First-principles data

At the PBEsol with spin–orbit coupling level, IrZr2 (space group I4/mcm) shows a (1/ρ)(dρ/dT) at 300 K of 0.35 % per K, a resistivity ρ at T = 77 K of 36 uOhm cm, a lowest 8 nm nanowire resistivity among the three axes at 300 K of 170 uOhm cm, a current-weighted average electron MFP ⟨ℓ⟩ at 300 K of 0.92 nm, a Drude scattering time τ at 300 K of 2.9 fs and a κel at 300 K from the Wiedemann–Franz relation of 4.1 W/(m·K).

According to DFT (r2SCAN), cobalt ditelluride (space group P-3m1) has a (1/ρ)(dρ/dT) at 300 K of 0.35 % per K, a resistivity ρ at T = 77 K of 4.9 uOhm cm, a lowest 8 nm nanowire resistivity among the three axes at 300 K of 36 uOhm cm, a current-weighted average electron MFP ⟨ℓ⟩ at 300 K of 6.6 nm, a Drude scattering time τ at 300 K of 9.3 fs and a κel at 300 K from the Wiedemann–Franz relation of 27 W/(m·K).